[DFT (r2SCAN)] GaMnRh6 in P4/mmm: convex hull distance ΔE_hull = 73 meV atom⁻¹, cohesion energy = 5.11 eV atom⁻¹, density of states at the Fermi level = 0.77 per eV per atom, band value of the electronic specific heat coefficient = 14.48 mJ/(mol K²), mass density = 11.24 g/cm³
[r2SCAN+rVV10] Ag4Cl7Cs in Immm: isochoric heat capacity CV at T = 50 K = 145 J/(mol K), isochoric heat capacity CV at T = 100 K = 230 J/(mol K), isochoric heat capacity CV at T = 200 K = 277 J/(mol K), isochoric heat capacity CV at T = 298 K = 289 J/(mol K), isochoric heat capacity CV at T = 600 K = 296 J/(mol K), isochoric heat capacity CV at T = 1000 K = 299 J/(mol K)
[DFT (r2SCAN)] CdF6KZn in P312: convex hull distance ΔE_hull = 78 meV atom⁻¹, cohesion energy = 3.30 eV atom⁻¹, density of states at the Fermi level = 0.66 per eV per atom, band value of the electronic specific heat coefficient = 13.95 mJ/(mol K²), mass density = 3.68 g/cm³
[r2SCAN+rVV10] Bi6La5Y in C2/m: convex hull distance ΔE_hull = 8 meV atom⁻¹, cohesion energy = 4.67 eV atom⁻¹, density of states at the Fermi level = 0.09 per eV per atom, band value of the electronic specific heat coefficient = 2.5 mJ/(mol K²), mass density = 7.94 g/cm³, formation energy with SOC = -1.260 eV atom⁻¹
[DFT (r2SCAN)] SD-Li2NO2P: isochoric heat capacity CV at T = 50 K = 5.4 J/(mol K), isochoric heat capacity CV at T = 100 K = 23.4 J/(mol K), isochoric heat capacity CV at T = 200 K = 65.4 J/(mol K), isochoric heat capacity CV at T = 298 K = 93.0 J/(mol K), isochoric heat capacity CV at T = 600 K = 128.4 J/(mol K), isochoric heat capacity CV at T = 1000 K = 141.0 J/(mol K)
[DFT (r2SCAN)] Ag4AlMg3 in R-3m: convex hull distance ΔE_hull = 3 meV atom⁻¹, cohesion energy = 2.71 eV atom⁻¹, density of states at the Fermi level = 0.23 per eV per atom, band value of the electronic specific heat coefficient = 4.40 mJ/(mol K²), mass density = 6.34 g/cm³
[PBEsol+DMFT] AlSe4V in P2/m: Sommerfeld coefficient = 10.248 mJ/(mol K²)
[DFT (r2SCAN)] Ca2Pt2Sc in C2/c: convex hull distance ΔE_hull = 55 meV atom⁻¹, cohesion energy = 4.87 eV atom⁻¹, density of states at the Fermi level = 0.55 per eV per atom, band value of the electronic specific heat coefficient = 6.50 mJ/(mol K²), mass density = 7.09 g/cm³, formation energy with SOC = -0.932 eV atom⁻¹